First-principles data

| Formula | Symmetry | System | Theory | Remark | Result |
|---|---|---|---|---|---|
| AgZn2Ga | Imm2, #44 | - | r2SCAN | - | interband ε2 (0.5 eV) 76; interband ε2 (0.75 eV) 92; interband ε2 (1 eV) 77; interband ε2 (1.25 eV) 49; interband ε2 (1.5 eV) 42; interband ε2 (2 eV) 24 |
| VS2 | Fmm2, #42 | - | rev-vdW-DF2 | - | volume 17.1 Å³ per atom |
| NbV2Sb | Ama2, #40 | - | r2SCAN | metallic, and in good metals electrons carry most of the heat | bulk over shear modulus 1.99; longitudinal sound speed 5.83 km/s; transverse sound speed 3.20 km/s; mean sound speed 3.57 km/s; Debye temperature 421 K; minimum lattice thermal conductivity 1.1 W/(m K) |
| rutile HfO2 | P42/mnm | Sc on Hf's site | r2SCAN with HSE06 band edges | further charges may be stable | zero phonon line (electron capture at charge 0) 5.04 eV; relaxation energy (electron capture at charge 0) 1.26 eV; mean phonon energy (electron capture at charge 0) 50 meV; lower bound on the Huang Rhys factor (electron capture at charge 0) 25.3; classical barrier to nonradiative capture (electron capture at charge 0) 2.83 eV; emission peak if radiative (electron capture at charge 0) 3.78 eV |
| C12H4F6 | C2/c, #15 | - | r2SCAN+rVV10 | - | highest phonon frequency 3229 cm-1; highest longitudinal phonon frequency at gamma 3229 cm-1; mean phonon frequency 885 cm-1; Debye temperature of the mean phonon frequency 1698 K; widest phonon gap 1543 cm-1; zero point energy 164.6 meV/atom |
| MgZnSn2As4 | I-4 | -1% biaxial strain in the (100) plane | LDA | - | calculated smallest direct gap 0.145 eV |
| anatase TiO2 | I41/amd, #141 | magnesium atom occupying a titanium lattice site | HSE06 | shallow levels aren't counted | lowest stable charge -2 e |
| Sr2MgNbO6 | Fm-3m, #225 | - | r2SCAN | - | field gradient Vzz (Sr) 0.00 ×10²¹ V/m²; field gradient Vzz (Mg) 0.00 ×10²¹ V/m²; field gradient Vzz (Nb) 0.00 ×10²¹ V/m²; field gradient Vzz (O) -3.63 ×10²¹ V/m²; field gradient's asymmetry (O) 0.00; quadrupole coupling size (O) 2.25 MHz |
| C18H32N4O4 | P-1, #2 | - | r2SCAN+rVV10 | - | bulk modulus 11 GPa |
| Ce(001) on TiB(210) (FeB structure) | - | - | r2SCAN+rVV10 | - | work of separation 3.11 J/m²; work of adhesion (at most twice the metal's surface energy) 2.92 J/m²; contact angle 0 degrees; spacing 2.19 Å |
| YV2Si2 | I4/mmm | - | r2SCAN | - | field gradient Vzz (Y) -4.80 ×10²¹ V/m²; field gradient's asymmetry (Y) 0.00; field gradient Vzz (V) 0.81 ×10²¹ V/m²; field gradient's asymmetry (V) 0.00; quadrupole coupling size (V) 1.02 MHz; highest NQR line (V) 0.219 MHz |
| KNa3Cd2Bi2O | Immm | - | r2SCAN+rVV10 | - | formation energy -0.68 eV per atom |
| SrTa4O11 | P6322 | Hf substituting for Ta (site 2 of 2), 1 in 8 | r2SCAN | - | substitution energy 1.03 eV |
| Ba2AlTaO6 | Fm-3m, #225 | - | PBEsol | - | formation energy -3.12 eV per atom |
| Cu2MoTe4 | I-43m | neutral Cu vacancy, Cu-rich | r2SCAN | - | formation energy 1.16 eV |
| ScPd6Al5 | Cmmm, #65 | - | r2SCAN | - | states at the Fermi level per eV per atom of its element (Sc 3d) 0.56; states at the Fermi level per eV per atom of its element (Pd 4d) 0.20; states at the Fermi level per eV per atom of its element (Al 3p) 0.32 |
| zinc blende GaAs | - | pair made of an oxygen atom occupying an arsenic lattice site and a tin atom occupying a gallium lattice site | r2SCAN | - | lowest energy found relative to the nearest pair (charge +2, 4.7 Å apart) -0.12 eV |
| YTa7O19 | P-6c2, #188 | temp. 300 K | r2SCAN | - | cubic forces at classical thermal displacements percent of harmonic 12; four phonon percent of heat carrying phonons scattering 16; tunnelling percent of conductivity 34 |
| BaMo0.2Zr0.8(PO4)2 | C2/m | random alloy | r2SCAN+U | - | volume 14.9 Å³ per atom |
| monolayer InSe/NbS2 | - | - | r2SCAN+rVV10 | - | unrelaxed work of separation 0.259 J/m²; spacing 3.267 Å; work function of the contact 6.295 eV; change of vacuum level on adding the sheet -0.422 eV |
| SrZrN2 | P4/nmm, #129 | - | HSE06 | - | calculated least direct gap 2.31 eV; calculated band gap with spin-orbit coupling 2.29 eV |
| La3Zn4Ga4 | Immm | - | r2SCAN | - | interband ε2 (3 eV) 13; interband ε2 (5 eV) 8.6 |
| Cu2InAlTe4 | I-42m, #121 | interstitial hydrogen, at the chemical potential limit most favorable to the defect | r2SCAN+rVV10 with HSE06 band edges | - | formation energy with Fermi level at valence band top (charge +1) 1.34 eV; formation energy with Fermi level at valence band top (charge -1) 2.39 eV |
| monoclinic InSe | C2/m | at 600 K | r2SCAN+rVV10 | - | median free path (heat carriers) 19 nm; median speed (heat carriers) 1.8 km/s; median lifetime (heat carriers) 9.7 ps |
| Ca3CoC4 | C2/m, #12 | (100) biaxial strain, ε = +1% | mBEEF | - | density of states within about 0.2 eV of the Fermi level 0.305 states/eV per atom; energy relative to the unstrained cell 0.889 meV/atom; mean in-plane stress, positive in tension 0.829 GPa |
| spinel Cu2GeO4 | - | - | r2SCAN | - | magnetic moment 0.00 μB per atom |
| Mg2ZnO3 | Cmmm, #65 | neutral oxygen vacancy (site 2 of 4), 48 atoms per supercell | evGW0@PBEsol | - | calculated widest gap near the Fermi level 3.699 eV; calculated gap between filled and empty levels 3.699 eV |
| BaAu6Si | R-3m, #166 | - | r2SCAN | - | volume 22.2 Å³ per atom |
| CaY2Sn2 | P4/mbm, #127 | - | HSE06 | - | calculated band gap 0.00 eV |
| Y2AuGe | Amm2 | - | PBEsol | without LO-TO splitting | highest zone-center phonon 188 cm⁻¹ |
| Rb3H3P2O8 | C2/m, #12 | - | r2SCAN | - | electrons per atom (filled shells, Rb 4p) 6.0; band centre from the valence band top (filled shells, Rb 4p) -8.42 eV; electrons per atom (filled shells, H 1s) 0.4; band centre from the valence band top (filled shells, H 1s) -7.26 eV; electrons per atom (filled shells, P 3p) 1.1; band centre from the valence band top (filled shells, P 3p) -4.65 eV |
| C20H12CuN2O4 | P21/c | - | r2SCAN+rVV10 | - | nearest neighbours (H–C) 1.08 Å; nearest neighbours (C–O) 1.24 Å; nearest neighbours (N–C) 1.32 Å; nearest neighbours (C–C) 1.37 Å; nearest neighbours (Cu–O) 1.96 Å |